DFT results

GePS in #52, at a temperature of 600 K; r²SCAN+rVV10; lattice thermal conductivity κL 3.6 W m-1 K-1; phonon thermal conductivity of the isotopically pure crystal 3.7 W m-1 K-1; lattice thermal conductivity of a polycrystal with 100 nm grains 2.6 W m-1 K-1; phonon thermal diffusivity 2.0 mm²/s; isochoric volumetric heat capacity 1.78 MJ/(m³ K); heat-capacity-weighted relative anharmonic linewidth (% of phonon frequency) 1.7
RbNdS2 in #166, at a temperature of 600 K; r²SCAN+rVV10; lattice thermal conductivity κL 1.8 W m-1 K-1; phonon thermal conductivity of the isotopically pure crystal 1.8 W m-1 K-1; lattice thermal conductivity of a polycrystal with 100 nm grains 1.5 W m-1 K-1; phonon thermal diffusivity 1.3 mm²/s; isochoric volumetric heat capacity 1.41 MJ/(m³ K); heat-capacity-weighted relative anharmonic linewidth (% of phonon frequency) 4.2
Nd2Ta2O7Cl2 in #12, at a temperature of 300 K; DFT-r2SCAN; lattice thermal conductivity κL 6.4 W m-1 K-1; phonon thermal conductivity of the isotopically pure crystal 6.5 W m-1 K-1; lattice thermal conductivity of a polycrystal with 100 nm grains 4.6 W m-1 K-1; phonon thermal diffusivity 2.8 mm²/s; isochoric volumetric heat capacity 2.27 MJ/(m³ K); heat-capacity-weighted relative anharmonic linewidth (% of phonon frequency) 1.7
YCuO3 in Pbcm, at 600 K; DFT-r2SCAN; lattice thermal conductivity κL 5.0 W m-1 K-1; phonon thermal conductivity of the isotopically pure crystal 5.0 W m-1 K-1; lattice thermal conductivity of a polycrystal with 100 nm grains 3.7 W m-1 K-1; phonon thermal diffusivity 1.6 mm²/s; isochoric volumetric heat capacity 3.19 MJ/(m³ K); heat-capacity-weighted relative anharmonic linewidth (% of phonon frequency) 3.6
Ga2Te3 in #44, at a temperature of 300 K; r²SCAN+rVV10; lattice thermal conductivity κL 4.0 W m-1 K-1; phonon thermal conductivity of the isotopically pure crystal 4.1 W m-1 K-1; lattice thermal conductivity of a polycrystal with 100 nm grains 2.8 W m-1 K-1; phonon thermal diffusivity 3.1 mm²/s; isochoric volumetric heat capacity 1.27 MJ/(m³ K); heat-capacity-weighted relative anharmonic linewidth (% of phonon frequency) 1.2 [experiment: Ga2Te3 (F-43m): thermal conductivity = 0.5 W/(m K) (lowest value, nearly temperature independent)]
FeGe(BO3)2 in #2, at a temperature of 300 K; r²SCAN+U; lattice contribution to the thermal conductivity parallel to a 18 W m-1 K-1; b-direction phonon thermal conductivity kph 18 W m-1 K-1; lattice thermal conductivity along the c axis 12 W m-1 K-1
La3SbO7 in #63, at a temperature of 300 K; DFT-r2SCAN; lattice thermal conductivity κL 2.9 W m-1 K-1; phonon thermal conductivity of the isotopically pure crystal 2.9 W m-1 K-1; lattice thermal conductivity of a polycrystal with 100 nm grains 2.2 W m-1 K-1; phonon thermal diffusivity 1.3 mm²/s; isochoric volumetric heat capacity 2.21 MJ/(m³ K); heat-capacity-weighted relative anharmonic linewidth (% of phonon frequency) 4.7
LaMg3As3 in R-3, at 300 K; r²SCAN+rVV10; lattice thermal conductivity κL 4.2 W m-1 K-1; phonon thermal conductivity of the isotopically pure crystal 4.2 W m-1 K-1; lattice thermal conductivity of a polycrystal with 100 nm grains 2.4 W m-1 K-1; phonon thermal diffusivity 2.8 mm²/s; isochoric volumetric heat capacity 1.51 MJ/(m³ K); heat-capacity-weighted relative anharmonic linewidth (% of phonon frequency) 1.1
TiCr5Ga2 in #115, at a temperature of 600 K; DFT-r2SCAN (remark: metallic, and in good metals electrons carry most of the heat; the lattice part leaves out scattering by electrons, so may be too high); lattice thermal conductivity κL 5.8 W m-1 K-1; phonon thermal conductivity of the isotopically pure crystal 5.9 W m-1 K-1; lattice thermal conductivity of a polycrystal with 100 nm grains 5.0 W m-1 K-1; phonon thermal diffusivity 2.0 mm²/s; isochoric volumetric heat capacity 2.82 MJ/(m³ K); heat-capacity-weighted relative anharmonic linewidth (% of phonon frequency) 0.97
Ba2CaCuMn2F14 in #15, at a temperature of 300 K; r²SCAN+U; lattice thermal conductivity κL 1.2 W m-1 K-1; phonon thermal conductivity of the isotopically pure crystal 1.2 W m-1 K-1; lattice thermal conductivity of a polycrystal with 100 nm grains 1.1 W m-1 K-1; phonon thermal diffusivity 0.46 mm²/s; isochoric volumetric heat capacity 2.61 MJ/(m³ K); heat-capacity-weighted relative anharmonic linewidth (% of phonon frequency) 4.3
Sr2MnN3 in #64, at a temperature of 300 K; DFT-r2SCAN; lattice thermal conductivity κL 3.7 W m-1 K-1; phonon thermal conductivity of the isotopically pure crystal 3.7 W m-1 K-1; lattice thermal conductivity of a polycrystal with 100 nm grains 2.7 W m-1 K-1; phonon thermal diffusivity 1.7 mm²/s; isochoric volumetric heat capacity 2.14 MJ/(m³ K); heat-capacity-weighted relative anharmonic linewidth (% of phonon frequency) 2.3
Ba3SrMg2Si4O14 in Cm, at 600 K; DFT-r2SCAN; lattice thermal conductivity κL 1.7 W m-1 K-1; phonon thermal conductivity of the isotopically pure crystal 1.7 W m-1 K-1; lattice thermal conductivity of a polycrystal with 100 nm grains 1.5 W m-1 K-1; phonon thermal diffusivity 0.70 mm²/s; isochoric volumetric heat capacity 2.49 MJ/(m³ K); heat-capacity-weighted relative anharmonic linewidth (% of phonon frequency) 4.7
AgAlSiSe4 in #82, at a temperature of 300 K; r²SCAN+rVV10; lattice thermal conductivity κL 2.2 W m-1 K-1; phonon thermal conductivity of the isotopically pure crystal 2.2 W m-1 K-1; lattice thermal conductivity of a polycrystal with 100 nm grains 1.3 W m-1 K-1; phonon thermal diffusivity 1.4 mm²/s; isochoric volumetric heat capacity 1.56 MJ/(m³ K); heat-capacity-weighted relative anharmonic linewidth (% of phonon frequency) 2.0
RbDy(SO4)2 in #52, at a temperature of 600 K; DFT-r2SCAN; lattice thermal conductivity κL 1.1 W m-1 K-1; phonon thermal conductivity of the isotopically pure crystal 1.1 W m-1 K-1; lattice thermal conductivity of a polycrystal with 100 nm grains 0.99 W m-1 K-1; phonon thermal diffusivity 0.41 mm²/s; isochoric volumetric heat capacity 2.60 MJ/(m³ K); heat-capacity-weighted relative anharmonic linewidth (% of phonon frequency) 4.9
PtVO4 in #109, at a temperature of 300 K; DFT-r2SCAN; lattice contribution to the thermal conductivity parallel to a 19 W m-1 K-1; b-direction phonon thermal conductivity kph 19 W m-1 K-1; lattice thermal conductivity along the c axis 30 W m-1 K-1
LaRhTeO6 in #163, at a temperature of 300 K; DFT-r2SCAN; lattice thermal conductivity κL 8.0 W m-1 K-1; phonon thermal conductivity of the isotopically pure crystal 8.0 W m-1 K-1; lattice thermal conductivity of a polycrystal with 100 nm grains 5.7 W m-1 K-1; phonon thermal diffusivity 3.5 mm²/s; isochoric volumetric heat capacity 2.27 MJ/(m³ K); heat-capacity-weighted relative anharmonic linewidth (% of phonon frequency) 0.91
BaCaMgAsP in #36, at a temperature of 600 K; r²SCAN+rVV10; lattice contribution to the thermal conductivity parallel to a 1.8 W m-1 K-1; b-direction phonon thermal conductivity kph 1.1 W m-1 K-1; lattice thermal conductivity along the c axis 1.3 W m-1 K-1
alpha-Ge3N4, at a temperature of 300 K; DFT-r2SCAN; lattice thermal conductivity κL 45 W m-1 K-1; phonon thermal conductivity of the isotopically pure crystal 49 W m-1 K-1; lattice thermal conductivity of a polycrystal with 100 nm grains 14 W m-1 K-1; phonon thermal diffusivity 21 mm²/s; isochoric volumetric heat capacity 2.19 MJ/(m³ K); heat-capacity-weighted relative anharmonic linewidth (% of phonon frequency) 0.21
NaAl(CO3)(OH)2 in #74, at a temperature of 300 K; DFT-r2SCAN; lattice contribution to the thermal conductivity parallel to a 6.6 W m-1 K-1; b-direction phonon thermal conductivity kph 2.4 W m-1 K-1; lattice thermal conductivity along the c axis 1.9 W m-1 K-1
PtP2S6 in R3, at 600 K; r²SCAN+rVV10; lattice contribution to the thermal conductivity parallel to a 7.1 W m-1 K-1; b-direction phonon thermal conductivity kph 7.1 W m-1 K-1; lattice thermal conductivity along the c axis 1.1 W m-1 K-1
Ti2Ru3Sb2 in #160, at a temperature of 300 K; DFT-r2SCAN; lattice contribution to the thermal conductivity parallel to a 12 W m-1 K-1; b-direction phonon thermal conductivity kph 12 W m-1 K-1; lattice thermal conductivity along the c axis 9.4 W m-1 K-1
Y6MnSn2S14 in #143, at a temperature of 600 K; DFT-r2SCAN; lattice contribution to the thermal conductivity parallel to a 0.72 W m-1 K-1; b-direction phonon thermal conductivity kph 0.72 W m-1 K-1; lattice thermal conductivity along the c axis 0.78 W m-1 K-1
Ba3SbBO3 in P63/mmc, at 300 K; r²SCAN+rVV10; lattice thermal conductivity κL 2.1 W m-1 K-1; phonon thermal conductivity of the isotopically pure crystal 2.1 W m-1 K-1; lattice thermal conductivity of a polycrystal with 100 nm grains 1.5 W m-1 K-1; phonon thermal diffusivity 1.5 mm²/s; isochoric volumetric heat capacity 1.36 MJ/(m³ K); heat-capacity-weighted relative anharmonic linewidth (% of phonon frequency) 3.0
CaBi4O9 in #13, at a temperature of 300 K; DFT-r2SCAN; lattice contribution to the thermal conductivity parallel to a 1.5 W m-1 K-1; b-direction phonon thermal conductivity kph 1.4 W m-1 K-1; lattice thermal conductivity along the c axis 1.8 W m-1 K-1
LuBi2O4I in #123, at a temperature of 300 K; DFT-r2SCAN; lattice contribution to the thermal conductivity parallel to a 6.5 W m-1 K-1; b-direction phonon thermal conductivity kph 6.5 W m-1 K-1; lattice thermal conductivity along the c axis 1.3 W m-1 K-1
MgGa2SiN4 in #121, at a temperature of 300 K; DFT-r2SCAN; lattice contribution to the thermal conductivity parallel to a 89 W m-1 K-1; b-direction phonon thermal conductivity kph 89 W m-1 K-1; lattice thermal conductivity along the c axis 81 W m-1 K-1
MnScGaS4 in #62, at a temperature of 300 K; DFT-r2SCAN; lattice contribution to the thermal conductivity parallel to a 2.3 W m-1 K-1; b-direction phonon thermal conductivity kph 3.4 W m-1 K-1; lattice thermal conductivity along the c axis 3.6 W m-1 K-1
Ba2TiSe4 in #11, at a temperature of 300 K; r²SCAN+rVV10; lattice thermal conductivity κL 0.83 W m-1 K-1; phonon thermal conductivity of the isotopically pure crystal 0.84 W m-1 K-1; lattice thermal conductivity of a polycrystal with 100 nm grains 0.69 W m-1 K-1; phonon thermal diffusivity 0.65 mm²/s; isochoric volumetric heat capacity 1.27 MJ/(m³ K); heat-capacity-weighted relative anharmonic linewidth (% of phonon frequency) 3.0
Y2TeO6 in #14, at a temperature of 300 K; DFT-r2SCAN; lattice thermal conductivity κL 4.3 W m-1 K-1; phonon thermal conductivity of the isotopically pure crystal 4.3 W m-1 K-1; lattice thermal conductivity of a polycrystal with 100 nm grains 3.0 W m-1 K-1; phonon thermal diffusivity 1.9 mm²/s; isochoric volumetric heat capacity 2.25 MJ/(m³ K); heat-capacity-weighted relative anharmonic linewidth (% of phonon frequency) 2.2
BaGa2Te4 in #66, at a temperature of 600 K; r²SCAN+rVV10; lattice thermal conductivity κL 0.90 W m-1 K-1; phonon thermal conductivity of the isotopically pure crystal 0.90 W m-1 K-1; lattice thermal conductivity of a polycrystal with 100 nm grains 0.73 W m-1 K-1; phonon thermal diffusivity 0.76 mm²/s; isochoric volumetric heat capacity 1.18 MJ/(m³ K); heat-capacity-weighted relative anharmonic linewidth (% of phonon frequency) 3.3
La2YScSe6 in #14, at a temperature of 600 K; r²SCAN+rVV10; lattice thermal conductivity κL 0.83 W m-1 K-1; phonon thermal conductivity of the isotopically pure crystal 0.83 W m-1 K-1; lattice thermal conductivity of a polycrystal with 100 nm grains 0.76 W m-1 K-1; phonon thermal diffusivity 0.54 mm²/s; isochoric volumetric heat capacity 1.53 MJ/(m³ K); heat-capacity-weighted relative anharmonic linewidth (% of phonon frequency) 4.7
SnGeMoO6 in #102, at a temperature of 600 K; DFT-r2SCAN; lattice thermal conductivity κL 5.5 W m-1 K-1; phonon thermal conductivity of the isotopically pure crystal 5.6 W m-1 K-1; lattice thermal conductivity of a polycrystal with 100 nm grains 4.6 W m-1 K-1; phonon thermal diffusivity 1.6 mm²/s; isochoric volumetric heat capacity 3.47 MJ/(m³ K); heat-capacity-weighted relative anharmonic linewidth (% of phonon frequency) 4.0